Task: estimate the Boltzmann equation in r2SCAN, with Bi's mass set to 90 result for Nd₃BiO₄Cl₄ in Pmm2 (temperature: 300, mass of: Bi, mass: 90.0).
Answer: share of the lattice thermal conductivity that is tunnelling between modes at 300 K by the Boltzmann equation in r2SCAN, with one element's mass changed 6.10 %, share of the heat-carrying phonons' scattering that is by four-phonon collisions at 300 K by the Boltzmann equation in r2SCAN, with one element's mass changed 7.0 %, free path beyond which half of the heat is carried at 300 K by the Boltzmann equation in r2SCAN, with one element's mass changed 15.8 nm, lattice thermal conductivity along a at 300 K by the Boltzmann equation in r2SCAN, with one element's mass changed 6.23 W/(m K), lattice thermal conductivity along b at 300 K by the Boltzmann equation in r2SCAN, with one element's mass changed 5.03 W/(m K) and lattice thermal conductivity along c at 300 K by the Boltzmann equation in r2SCAN, with one element's mass changed 1.35 W/(m K)